DFT results

* Mn2CoGe (Imm2): DFT-r2SCAN magnetic moment 0.00 μB/formula unit
* YCoAl5 (P4/mmm): DFT-r2SCAN magnetic moment 0.00 μB/formula unit
* AgMoBr6 (R-3, #148): r2SCAN+U+rVV10 magnetic moment 1.00 μB/formula unit
* Bi2V3S6 (P6_3/mcm, #193): DFT-r2SCAN magnetic moment 0.00 μB/formula unit
* Hf2W3C5 (P6_3/mmc, #194): DFT-r2SCAN magnetic moment 0.00 μB/formula unit
* NbMnGa (P-62m, #189): DFT-r2SCAN magnetic moment 2.71 μB/formula unit
* Er8WMo7O24 (P21/c): r2SCAN+U (remark: 4f moments left out) magnetic moment 0.00 μB/formula unit
* Cu7In (Fm-3m, #225): DFT-r2SCAN magnetic moment 0.00 μB/formula unit
* MgHf2N3 (Immm, #71): DFT-r2SCAN magnetic moment 0.00 μB/formula unit
* Pd5AgSi (P4/mmm): r2SCAN+rVV10 magnetic moment 0.00 μB/formula unit
* Ca2CoO3 (C2/m, #12): DFT (LDA) (remark: not the ground state) magnetic moment 0.00 μB/formula unit
* Fe6PbSi (P4/mmm, #123): DFT (LDA) magnetic moment 10.91 μB/formula unit
* NiFeO2(OH)2 (P1, #1): r2SCAN+rVV10 magnetic moment 0.00 μB/formula unit
* La2NiO4 (Immm, #71): r2SCAN+U magnetic moment 0.00 μB/formula unit
* RbMnOF (Cc, #9): DFT-r2SCAN magnetic moment 0.00 μB/formula unit
* W3Co4Ag (P3m1): DFT-r2SCAN (remark: another spin order may be lower) magnetic moment 5.78 μB/formula unit